| formula | space group | functional | result |
|---|---|---|---|
| orthorhombic Cr2Ir3Pt3 | Fmmm | PET-OMat-S (machine-learned potential) | unit cell volume (32 atoms) 458.6 Å³ |
| Bi2SnS4 | P63mc | r2SCAN+rVV10 | unit cell volume (14 atoms) 359.8 Å³ |
| tetragonal PtPd2In3 | P4/mmm | PET-MAD-S 1.6 (machine-learned potential) | unit cell volume 105.5 Å³; number of atoms in the cell 6; volume per atom 17.59 Å³ |
| cubic NaLaHf2O6 | Fm-3m | DFT-PBE | unit cell volume (40 atoms) 553.6 Å³ |
| rhombohedral La2SnI2 | R-3m | r2SCAN+rVV10 | unit cell volume (hexagonal axes, 15 atoms) 601.8 Å³ |
| trigonal Ni7Pd2 | P-31m | PET-OMat-S (machine-learned potential) | unit cell volume (9 atoms) 107.3 Å³; volume per atom 11.92 Å³ |
| tetragonal CaPdAl6 | P4/mmm | revTPSS | unit cell volume 153.0 Å³; number of formula units Z 1 |
| monoclinic C18H10Cl2N2O4 | P2_1/c | PET-OMAD-S+D3(BJ) (machine-learned potential) | unit cell volume 710.7 Å³; number of atoms in the cell 72 |
| B4NP2Sb | Pmm2 | DFT-PBEsol | unit cell volume (8 atoms) 91.42 Å³; volume per atom 11.43 Å³ |
| tetragonal AuPd3 | I4/mmm | DFT-PBEsol | unit cell volume (Z = 2) 121.1 Å³ |
| orthorhombic GdTe3 | Cmcm | r2SCAN+rVV10 | unit cell volume 484.5 Å³; number of atoms in the cell 16 |
| tetragonal LaScZn2 | P4/mmm | DFT-PBEsol | unit cell volume 84.98 Å³; number of atoms in the cell 4; volume per atom 21.24 Å³ |
| trigonal ScAlN2 | P3m1 | DFT-PBE | unit cell volume 50.46 Å³; number of formula units Z 1 |
| InHBr2 | P63/mmc | r2SCAN+rVV10 | unit cell volume 167.1 Å³; number of atoms in the cell 8 |
| monoclinic HfZrSSe3 | Cm | PET-OMat-S+D3(BJ) (machine-learned potential) | unit cell volume 284.9 Å³; number of formula units Z 2; volume per atom 23.74 Å³ |
| monoclinic RuO(SO4) | C2/c | DFT-r2SCAN | unit cell volume 336.3 Å³; number of formula units Z 4 |
| YFI2 | P63/mmc | PET-MAD-S 1.6+D3(BJ) (machine-learned potential) | unit cell volume (Z = 2) 223.8 Å³ |
| tetragonal TlCuCd2Sb2Se4S2 | I-42m | DFT-r2SCAN | unit cell volume (Z = 4) 1322 Å³ |
| TaNbSiGe | Pmm2 | DFT-PBEsol | unit cell volume 128.8 Å³; number of atoms in the cell 8 |
| hexagonal InS | P-6m2 | PBE+D3(BJ) | unit cell volume 209.8 Å³; number of formula units Z 4; volume per atom 26.22 Å³ |
| hexagonal BaSi3 | P6_3/mmc | DFT-r2SCAN | unit cell volume 187.5 Å³; number of formula units Z 2 |
| tetragonal BaMgBiF | P4/nmm | r2SCAN+rVV10 | unit cell volume 211.4 Å³; number of atoms in the cell 8 |
| triclinic CsAgRuBr5Cl | P1 | DFT-PBEsol | unit cell volume (9 atoms) 313.9 Å³; volume per atom 34.88 Å³ |
| MgVO3 | P-1 | r2SCAN+U | unit cell volume 100.0 Å³; number of atoms in the cell 10 |
| Ca2GdTaO6 double perovskite | - | DFT-r2SCAN | unit cell volume 266.0 Å³; number of formula units Z 2 |
| cubic CdS | F-43m | DFT-PBEsol | unit cell volume (8 atoms) 198.6 Å³ |
| rhombohedral Ag2HfSO6 | R3 | SevenNet-l3i5 (machine-learned potential) | unit cell volume (hexagonal axes) 395.0 Å³; number of atoms in the cell 30 |
| orthorhombic Hf2Ga3 | Fdd2 | DFT-r2SCAN | unit cell volume 694.8 Å³; number of atoms in the cell 40 |
| InGaSeTe | Fmmm | DFT-PBEsol | unit cell volume 878.4 Å³; number of formula units Z 8; volume per atom 27.45 Å³ |
| orthorhombic NpSb2 | Cmce | SevenNet-l3i5 (machine-learned potential) | unit cell volume 652.4 Å³; number of formula units Z 8; volume per atom 27.18 Å³ |
| SnTaSe4 | C2/m | r2SCAN+rVV10 | unit cell volume (12 atoms) 301.9 Å³; volume per atom 25.16 Å³ |
| monoclinic CaSi2O5 | - | rigid-ion Morse (force field) | unit cell volume 336.4 Å³; number of atoms in the cell 32; volume per atom 10.51 Å³ |